LaAg<sub>2</sub> (P6/mmm); PBEsol; volume of the unit cell: 70.02 Å³; number of formula units Z: 1
MgAl<sub>2</sub>B<sub>6</sub> (P6/mmm); PET-OMAD-S (machine-learned potential); cell volume V: 78.24 Å³; number of formula units Z: 1
Ga<sub>3</sub>AlInAsSb<sub>4</sub> (Cm); PBE; volume of the unit cell: 601.7 Å³; number of formula units Z: 2
Zn<sub>10</sub>Si<sub>9</sub>As<sub>14</sub>P<sub>2</sub>Te<sub>4</sub> (C2); r2SCANh; cell volume V: 1743 Å³; number of formula units Z: 2
Na<sub>2</sub>W<sub>2</sub>O<sub>7</sub> (Cmce); PBE+D3 (remark: D3 may have made this false); conventional cell volume: 1293 Å³; number of formula units Z: 8
EuCr<sub>2</sub>Os<sub>4</sub>Si<sub>2</sub> (I4/mmm); r²SCAN; volume of the conventional unit cell (Z = 2): 275.6 Å³
Sr<sub>2</sub>SiSe<sub>5</sub> (Cm); LDA; volume of the conventional unit cell: 420.0 Å³; number of atoms in the cell: 16
LiAlH4 (P-43m); PET-MAD-S 1.6 (machine-learned potential); volume of the unit cell (6 atoms): 65.01 Å³
Ru<sub>2</sub>NiAl<sub>3</sub> (P4/mmm); PBEsol; cell volume V (6 atoms): 76.56 Å³
InGa<sub>2</sub>Sb<sub>3</sub> (C222<sub>1</sub>); MACE-MPA-0 (machine-learned potential); cell volume V (24 atoms): 762.8 Å³
trirutile-type Li<sub>2</sub>TiF<sub>6</sub>; HSE06; unit-cell volume (Z = 2): 194.2 Å³
NiSn<sub>4</sub> (Ccce); MACE-MPA-0 (machine-learned potential); cell volume V: 466.0 Å³; number of atoms in the cell: 20; volume per atom: 23.30 Å³
Sr<sub>16</sub>Mn<sub>8</sub>O<sub>29</sub> (P1); r2SCAN+U; unit cell volume (53 atoms): 731.9 Å³
CoMn<sub>3</sub>B<sub>2</sub> (Fmm2); r2SCAN+rVV10; cell volume (Z = 4): 219.4 Å³
YPd2Sn (Fm-3m); r²SCAN; unit-cell volume (16 atoms): 308.3 Å³
SrMgSiO<sub>4</sub> (Pnma); r²SCAN; unit cell volume: 340.5 Å³; number of formula units Z: 4; volume per atom: 12.16 Å³
Ba<sub>2</sub>NbO<sub>4</sub> (I4/mmm); r2SCAN+rVV10; unit cell volume: 223.0 Å³; number of atoms in the cell: 14; volume per atom: 15.93 Å³
Cs<sub>2</sub>BiSbTe<sub>4</sub> (C2/m); PET-MAD-S 1.6 (machine-learned potential); cell volume: 652.1 Å³; number of atoms in the cell: 16
Na<sub>3</sub>Ga<sub>3</sub>WO<sub>6</sub>(AsO<sub>4</sub>)<sub>2</sub> (P321); r²SCAN; unit cell volume (23 atoms): 295.1 Å³; volume per atom: 12.83 Å³
elpasolite Rb<sub>2</sub>NaAlF<sub>6</sub>; r²SCAN; volume of the unit cell: 564.8 Å³; number of atoms in the cell: 40
GaAl<sub>4</sub>Sb<sub>5</sub> (Imm2); PBE+D4; unit cell volume: 582.2 Å³; number of atoms in the cell: 20
CsCd<sub>2</sub>BO<sub>3</sub>Cl<sub>2</sub> (R32); PBEsol; unit cell volume (hexagonal axes, Z = 3): 712.0 Å³; volume per atom: 26.37 Å³
K2Pb2Ge2O7 (P-3); r²SCAN; cell volume: 230.2 Å³; number of atoms in the cell: 13; volume per atom: 17.71 Å³
CuZn (Pmmn); r²SCAN; unit-cell volume (Z = 2): 50.10 Å³